First-principles data

Task: estimate the r²SCAN result for Co3Ge2 (space group No. 63).
Answer: E_form 0.06 eV/atom

Task: estimate the r²SCAN result for GaRhNiFe (space group No. 216).
Answer: Fe 3d electron count per atom (filled states) 6.5, iron 3d band centre (filled states only, Fermi level at zero) -3.84 eV, Ni 3d electron count per atom (filled states) 8.9, nickel 3d band centre (filled states only, Fermi level at zero) -2.29 eV, Rh 4d electron count per atom (filled states) 8.4 and rhodium 4d band centre (filled states only, Fermi level at zero) -3.33 eV